First-principles data

formula  symmetry  method  formation energy [eV per atom]  experiment
trigonal ZnMn₃O₄  P3m1, No. 156  r²SCAN+U  -1.89  -
tetragonal KLaS₄  P4/nbm, No. 125  r2SCAN meta-GGA  -1.47  -
Ti3Mo2In  P4/mmm  r2SCAN meta-GGA  -0.20  -
Cs12Sn2Sb6O  P-3m1  r²SCAN+rVV10  -0.72  -
orthorhombic BiCl₃  Pnma, No. 62  r2SCAN meta-GGA  -1.14  BiCl3 (phase not stated): formation enthalpy = -379.1 kJ/mol (298 K)
InGaAlP3  P3m1  r2SCAN meta-GGA  -0.51  -
LuOF  P21/c  r2SCAN meta-GGA  -4.15  -
orthorhombic Ca₂PN₃  Cmc2₁, No. 36  r2SCAN meta-GGA  -1.23  -
ZrCl3  C2/m  HSE06+D3  -1.99  ZrCl3 (phase not stated): formation enthalpy = -719.6 kJ/mol, or -1.865 eV/atom
orthorhombic Cr₃ReB₄  Imm2, No. 44  DFT (PBE)  -0.44  -
hexagonal AgCuAl₂  P-6m2, No. 187  DFT (PBEsol)  -0.10  -
Cr3Si-type Nb₃Si  -  PET-OMAD-S (machine-learned potential)  -0.41  -
Li2MnH4  Pbam  r2SCAN meta-GGA  -0.25  -
K3AgF4  Pm-3m  r2SCAN meta-GGA  -2.46  -
Na2O  Fm-3m  r2SCAN meta-GGA  -1.36  formation enthalpy = -99.45 kcal/mol (291 K)
TiRhCoAl  P4mm  DFT (PBE)  -0.73  -
LiPb2SbTe4  C2/m  r²SCAN+rVV10  -0.49  -
tetragonal Pt₂Si  I4/mmm, No. 139  DFT (PBEsol)  -0.75  formation enthalpy = -213.4 kJ/mol, or -0.73719 eV/atom
rhombohedral Cs₂AgSbCl₆  R-3m, No. 166  r²SCAN+rVV10  -1.57  -
Rb2SrMgBi2  Pmc21  r²SCAN+rVV10  -0.73  -
monoclinic TlCl₃  C2/m, No. 12  rev-vdW-DF2  -0.80  formation enthalpy = -315 kJ/mol (YCl3 type)
monoclinic CsInTe₃  P2₁/c, No. 14  r²SCAN+rVV10  -0.68  -
monoclinic U₃Ni₂P₂  C2/m, No. 12  r2SCAN meta-GGA  -0.72  -
NaCu3S2  Cmme  HSE06 hybrid DFT  -0.50  -
tetragonal Sc₂BC₂  I4/mmm, No. 139  r2SCAN meta-GGA  -0.69  -
NbRe2  I4/mmm  rev-vdW-DF2  0.00  -
trigonal NaTi₂Cd₂C  P-3m1, No. 164  r2SCAN meta-GGA  -0.41  -
RbAg2P4  I4/mmm  r2SCAN meta-GGA  -0.19  -
trigonal VBrCl  P3m1, No. 156  r²SCAN+rVV10  -1.52  -
Mg2ZnF6  P321  r2SCAN meta-GGA  -3.40  -
hollandite KV₄O₈  -  r2SCAN meta-GGA  -2.62  -
SBr4Cl2  P1  r²SCAN+rVV10  -0.11  -